First-principles data

## C$_{10}$H$_{12}$CdN$_2$O$_8$S$_2$ (space group P2$_1$/c, #14)
r2SCAN+rVV10 results
average partial charge on nitrogen by Bader partitioning: -1.33 e
average partial charge on hydrogen by Bader partitioning: 0.29 e
average partial charge on cadmium by Bader partitioning: 1.40 e
average partial charge on carbon by Bader partitioning: 0.18 e
average partial charge on oxygen by Bader partitioning: -1.37 e
average partial charge on sulfur by Bader partitioning: 3.43 e

## Al$_4$Co$_5$W (space group P4/mmm, #123)
r²SCAN results
average partial charge on tungsten by Bader partitioning: 0.42 e
average partial charge on cobalt by Bader partitioning: -1.69 e
average partial charge on aluminum by Bader partitioning: 2.00 e

## FePt3O8 (space group P63mc)
r²SCAN results
average partial charge on iron by Bader partitioning: 1.86 e
average partial charge on platinum by Bader partitioning: 1.68 e
average partial charge on oxygen by Bader partitioning: -0.86 e

## AgSb (space group P$\bar{1}$, #2)
r²SCAN results
average partial charge on silver by Bader partitioning: -0.04 e
average partial charge on antimony by Bader partitioning: 0.04 e

## Sr2ZrIr4Ge3 (space group P-4m2)
r²SCAN results
average partial charge on strontium by Bader partitioning: 1.39 e
average partial charge on zirconium by Bader partitioning: 1.60 e
average partial charge on iridium by Bader partitioning: -1.19 e
average partial charge on germanium by Bader partitioning: 0.13 e

## BrLaO$_3$Ti (space group C2/m, #12)
r²SCAN results
average partial charge on lanthanum by Bader partitioning: 2.14 e
average partial charge on titanium by Bader partitioning: 2.34 e
average partial charge on oxygen by Bader partitioning: -1.25 e
average partial charge on bromine by Bader partitioning: -0.74 e

## As$_3$LaRh$_4$ (space group P4/mmm, #123)
r²SCAN results
average partial charge on lanthanum by Bader partitioning: 1.56 e
average partial charge on rhodium by Bader partitioning: -0.22 e
average partial charge on arsenic by Bader partitioning: -0.23 e

## Mo$_6$O$_{11}$ (space group P$\bar{1}$, #2)
r2SCAN+U results
average partial charge on molybdenum by Bader partitioning: 2.22 e
average partial charge on oxygen by Bader partitioning: -1.21 e

## C$_8$H$_{12}$CdN$_{10}$O$_2$ (space group Cc, #9)
r2SCAN+rVV10 results
average partial charge on cadmium by Bader partitioning: 1.36 e
average partial charge on carbon by Bader partitioning: 0.77 e
average partial charge on oxygen by Bader partitioning: -1.25 e
average partial charge on nitrogen by Bader partitioning: -0.64 e
average partial charge on hydrogen by Bader partitioning: 0.12 e

## Pd$_2$Rh$_2$Ti$_3$ (space group C2/m, #12)
r²SCAN results
average partial charge on titanium by Bader partitioning: 1.46 e
average partial charge on rhodium by Bader partitioning: -1.19 e
average partial charge on palladium by Bader partitioning: -0.99 e

## GePuSr (space group P4/nmm, #129)
r²SCAN results
average partial charge on strontium by Bader partitioning: 1.29 e
average partial charge on plutonium by Bader partitioning: 0.60 e
average partial charge on germanium by Bader partitioning: -1.89 e

## ZrIrGa (space group Pnma)
r²SCAN results
average partial charge on zirconium by Bader partitioning: 1.71 e
average partial charge on iridium by Bader partitioning: -1.91 e
average partial charge on gallium by Bader partitioning: 0.20 e

## Bi$_2$SbTe$_3$ (space group P$\bar{3}$m1, #164)
r2SCAN+rVV10 results
average partial charge on bismuth by Bader partitioning: 0.75 e
average partial charge on antimony by Bader partitioning: 0.04 e
average partial charge on tellurium by Bader partitioning: -0.51 e

## Co$_8$FeZr$_3$ (space group R3m, #160)
r²SCAN results
average partial charge on zirconium by Bader partitioning: 1.46 e
average partial charge on iron by Bader partitioning: 0.14 e
average partial charge on cobalt by Bader partitioning: -0.57 e

## ordered Sr$_{2.5}$Ca$_{2.5}$Bi$_3$ (space group Amm2, #38)
r2SCAN+rVV10 results
average partial charge on strontium by Bader partitioning: 1.25 e
average partial charge on calcium by Bader partitioning: 1.35 e
average partial charge on bismuth by Bader partitioning: -2.07 e

## CeCs$_4$La$_3$S$_8$ (space group R$\bar{3}$m, #166)
r2SCAN+rVV10 results
average partial charge on cesium by Bader partitioning: 0.79 e
average partial charge on lanthanum by Bader partitioning: 1.93 e
average partial charge on cerium by Bader partitioning: 1.89 e
average partial charge on sulfur by Bader partitioning: -1.35 e